MnIn$_2$SeS$_3$ in P1, triclinic was studied in r2SCAN+rVV10, where its magnetization M equals 0.0 Bohr magnetons per atom. a ZnSnP$_2$(100) (I$\bar{4}$2d)/ZnSnAs$_2$(100) (I$\bar{4}$2d) heterostructure, fit 2 was studied in r2SCAN+rVV10 with dielectric-dependent hybrid r2SCAN band edges (remark: not checked against measurements), where its valence band offset E$_v$(ZnSnP$_2$) − E$_v$(ZnSnAs$_2$) equals -0.40 eV and its conduction band offset E$_c$(ZnSnP$_2$) − E$_c$(ZnSnAs$_2$) equals 0.75 eV. Cd$_2$HgSeTe$_2$ in P1, triclinic was studied in hybrid DFT (HSE06), where its cell parameter a equals 15.06 angstrom, its lattice parameter b equals 4.550 angstrom, its length of lattice vector c equals 6.415 angstrom, its density equals 6.340 g/cm^3, its average nearest-neighbor distance ⟨d$_{NN}$⟩ equals 2.727 angstrom and its average distance from Cd to its 4 nearest neighbors equals 2.779 angstrom. Within DFT (r2SCAN), ScZr$_2$Rh in P4mm, tetragonal is found to have a C$_{11}$ of 165 GPa, a C$_{12}$ of 87.3 GPa, a C$_{13}$ of 77.4 GPa, a C$_{33}$ of 130 GPa, a C$_{44}$ of 53.5 GPa and a C$_{66}$ of 38.3 GPa. Within hybrid DFT (HSE06), the (10$\bar{1}$) facet of CaNb$_2$O$_6$ in C2/m, monoclinic (O termination above O and NbO, from the bulk band edges) is found to have an E$_{vac}$ − E$_{VBM}$ of 8.3 eV. Within DFT (r2SCAN), NdVGe$_3$ in P6$_3$/mmc, hexagonal is found to have a Nd 5d partial density of states at the Fermi level per eV per Nd atom of 0.060, a V 3d partial density of states at the Fermi level per eV per V atom of 0.46, a Ge 4s partial density of states at the Fermi level per eV per Ge atom of 0.002 and a Ge 4p partial density of states at the Fermi level per eV per Ge atom of 0.061. Pd$_2$Ga$_3$ in P$\bar{3}$m1, trigonal was studied in DFT (r2SCAN), where its V/N equals 16 Å³ per atom. A $\mathrm{Mn_{In}}$ center in CdInPS in R3m, rhombohedral was studied in r2SCAN+rVV10 with HSE06 band edges (remark: further charges may be stable), where its no. of unpaired e⁻ (charge 0) equals 4 and its no. of unpaired e⁻ (charge -1) equals 5. V$_4$W$_5$Mo$_2$ in C2/m, monoclinic was studied in DFT (r2SCAN), where its density equals 13.33 g/cm^3, its E$_{compound}$ − E$_{competing}$ phases equals 36 meV atom⁻¹, its atomisation energy per atom equals 6.42 eV per atom and its DOS at the Fermi level equals 0.59 per eV per atom. CaCd$_3$O$_4$ in Pm$\bar{3}$m, cubic was studied in DFT (r2SCAN) (remark: without LO-TO splitting), where its maximum zone-center phonon frequency (no LO-TO splitting) equals 402 cm^-1. Fe$_5$W(PO$_4$)$_6$ in P1, triclinic was studied in r2SCAN+U, where its C$_{45}$ equals -9.6 GPa, its C$_{46}$ equals -1.0 GPa and its C$_{56}$ equals 4.7 GPa. Within DFT (r2SCAN), FeCoPdPt in I-4m2 is found to have a Co–Pd nearest-neighbor distance of 2.66 angstrom, a Fe–Pd nearest-neighbor distance of 2.66 angstrom and a Fe–Pt nearest-neighbor distance of 2.66 angstrom. Within r2SCAN+rVV10, Rb2LiVSe4 in Fddd is found to have an average electron effective mass of 1.90 m0. A $\mathrm{Pr_{i}}$ center in PrOBr in P4/nmm, tetragonal was studied in r2SCAN+rVV10 with HSE06 band edges, where its number of unpaired spins in the +3 charge state (4f electrons not counted) equals 0.00, its number of unpaired spins in the +2 charge state (4f electrons not counted) equals 1, its number of unpaired spins in the -1 charge state (4f electrons not counted) equals 2 and its number of unpaired spins in the -2 charge state (4f electrons not counted) equals 1. Within HSE06+D3, a sheet of Cu2SnBr6 in R-3 (2 layers) is found to have a conduction band minimum below the vacuum level of 5.0 eV. MgHf$_2$ in I4/mmm, tetragonal was studied in DFT (r2SCAN), where its N(E$_F$) with SOC equals 0.42 per eV per atom and its binding energy per atom relative to free atoms (SOC included) equals 4.57 eV per atom. Within DFT (r2SCAN), AgAlTe$_2$ in I$\bar{4}$2d, tetragonal is found to have a κ$_{ph}$,a (300 K, r2SCAN BTE) of 1.68 W/(m K), a κ$_L$ along b at 300 K (r2SCAN, phonon BTE) of 1.68 W/(m K), a c-axis κ$_{lat}$ at 300 K from first-principles Boltzmann transport (r²SCAN) of 1.58 W/(m K), a phonon mean free path at 50% cumulative lattice thermal conductivity at 300 K (BTE, r2SCAN) of 67.9 nm, an average lattice thermal conductivity κ$_L$ at 300 K without isotope scattering (Boltzmann transport equation, r2SCAN) of 1.65 W/(m K) and a four-phonon (4ph) share of scattering among the phonons responsible for heat transport at 300 K from the Peierls–Boltzmann equation in r2SCAN of 23.0 %. RhIr$_4$ in R$\bar{3}$m, rhombohedral was studied in DFT (r2SCAN), where its interband ε$_2$ at 0.5 eV equals 87, its interband ε$_2$ at 0.75 eV equals 65, its interband ε$_2$ at 1 eV equals 48, its interband ε$_2$ at 1.25 eV equals 37, its interband ε$_2$ at 1.5 eV equals 37 and its interband ε$_2$ at 2 eV equals 36. Within DFT (r2SCAN), Rb$_2$WMoN$_4$ in I$\bar{4}$, tetragonal is found to have a local magnetic moment on W of 0.06 μ_B and a local magnetic moment on Mo of 0.16 μ_B. A $\mathrm{P_{Si}}$ center (site 5 of 7) in ordered Sn$_{0.125}$Si$_{0.875}$ in P2/m, monoclinic (1/28 substitution) was studied in hybrid DFT (HSE06), where its calculated largest spacing between adjacent energy levels near the Fermi level equals 0.245 eV and its calculated HOMO-LUMO energy gap ΔE$_{HL}$ equals 0.000 eV. Fe$_4$O$_3$F$_5$ in Cmcm, orthorhombic was studied in r2SCAN+U, where its bulk modulus K equals 147 GPa. Ba$_8$Bi$_4$O$_{17}$ in P1, triclinic was studied in DFT (r2SCAN), where its C$_{24}$ equals 2.7 GPa, its C$_{25}$ equals 8.4 GPa, its C$_{26}$ equals 0.3 GPa, its C$_{34}$ equals 0.2 GPa, its C$_{35}$ equals -3.9 GPa and its C$_{36}$ equals -0.6 GPa. Within DFT (r2SCAN), LiBa$_5$Nb$_4$O$_{15}$ in R$\bar{3}$m, rhombohedral (remark: metallic, and in good metals electrons carry most of the heat) is found to have a ratio of bulk modulus to shear modulus of 1.86, a longitudinal sound velocity of 6.03 km s⁻¹, a sound velocity v$_T$ (shear mode) of 3.37 km s⁻¹, an average acoustic velocity of 3.76 km s⁻¹, a θ$_{Debye}$ of 465 K and a minimum lattice thermal conductivity of 1.2 W/(m K). ScZr$_2$Ir in Immm, orthorhombic was studied in DFT (r2SCAN), where its unscreened Drude plasma energy equals 4.33 eV, its minimum Drude plasma frequency over polarization directions equals 3.38 eV, its lowest bulk plasmon energy equals 15.09 eV, its solar absorptance of an opaque sample equals 41 %, its T$_{lum}$ (film thickness 10 nm) equals 20 % and its spectral extent of optical hyperbolicity equals 0.00 eV. Within r2SCAN+rVV10 shifted to the HSE06 gap, RbLiMnSe$_2$ in I$\bar{4}$m2, tetragonal is found to have a refractive index at 589 nm (E ⊥ c) of 2.28 and a n (E ∥ c, λ = 589 nm) of 2.16. Within r2SCAN with spin–orbit coupling, CuCrHfS$_4$ in Cm, monoclinic is found to have a magnetic anisotropy energy density of 0.013 MJ/m³ and a magnetocrystalline anisotropy energy of 0.011 meV per magnetic atom. As$_2$O$_5$(101) (P2$_1$2$_1$2$_1$) with a Nb$_2$Se$_3$(10$\bar{1}$) (P2$_1$/m) overlayer was studied in r2SCAN+rVV10 with HSE06 band edges (remark: this method failed a lab check: a barrier's change between two metals on one substrate), where its E$_c$ − E$_F$ at the interface equals 1.86 eV and its E$_F$ − E$_v$ at the interface equals 1.93 eV. LaCuSb$_2$ in P4/nmm, tetragonal (partner: Mg(0001), face: (0 0 1)) was studied in r2SCAN+rVV10, where its interfacial adhesion work W$_{adh}$ with Mg(0001) at the r²SCAN+rVV10 level equals 1.32 J/m2 and its W$_{ad}$/W$_{coh}$ with Mg(0001) (r²SCAN+rVV10) equals 0.932. the interface of ZnTe with Hg$_{0.6875}$Cd$_{0.3125}$S$_{0.6875}$Te$_{0.3125}$ on ZnTe(001) was studied in HSE06 with spin–orbit coupling, where its conduction band offset E$_c$(Hg$_{0.6875}$Cd$_{0.3125}$S$_{0.6875}$Te$_{0.3125}$) − E$_c$(ZnTe) equals -1.868 eV, its valence band offset E$_v$(ZnTe) − E$_v$(Hg$_{0.6875}$Cd$_{0.3125}$S$_{0.6875}$Te$_{0.3125}$) equals 0.255 eV, its calculated band gap of ZnTe equals 1.989 eV and its calculated band gap of Hg$_{0.6875}$Cd$_{0.3125}$S$_{0.6875}$Te$_{0.3125}$ equals 0.376 eV. ZrNbTc2 in P4/mmm was studied in DFT (r2SCAN), where its formation energy per atom equals -0.4 eV per atom. Within HSE06+D3, CTe$_2$ in P4$_2$/mnm, tetragonal is found to have an average electron effective mass of 0.70 m0. Within r2SCAN+rVV10, KMg$_2$BiSe in P2$_1$/c, monoclinic is found to have a magnetization M of 0.0 Bohr magnetons per atom.